Computed values

Compound  Space group  Case  Method  Tensile surface stress τ averaged over in-plane directions [N/m]
orthorhombic Y3Co2  #58  (010) surface plane, top layer Y, then Co, Y, Y and Co  r²SCAN  2.0
tetragonal BaOs2P2  #139  (103) surface plane, top layer Os, then P  r²SCAN  1.1
orthorhombic AgAsS  #62  (101) surface plane, top layer S, then Ag  r²SCAN  -0.5
orthorhombic CoAsS  #31  (010) surface plane, top layer S, then Co  r²SCAN  1.0